First-principles data

Compound  Symmetry  Functional  Result
Zn3Hg3Se4Te2  Cm  GGA-PBEsol  volume of the conventional unit cell 658.6 Å³; number of atoms in the cell 24; volume per atom 27.44 Å³
U2AsS  R-3m  r²SCAN  unit cell volume (hexagonal axes, Z = 3) 283.3 Å³